derived from the RPA on formation and cohesion (on r²SCAN's orbitals) gives TiVH4 in R-3m a RPA-calculated energy of formation per atom of hydrogen of -0.409 eV.